compound & symmetry & functional & electrons per atom (filled shells, Sn 5s) & band centre from the Fermi level (filled shells, Sn 5s) [eV] & electrons per atom (filled shells, Sn 5p) & electrons per atom (filled shells, Bi 6s) & band centre from the Fermi level (filled shells, Bi 6s) [eV] & electrons per atom (filled shells, Bi 6p) \\
\hline
rhombohedral SnBiAs$_2$ & R-3m & r2SCAN+rVV10 & 1.6 & -6.90 & 2.1 & 1.9 & -10.85 & 2.6 \\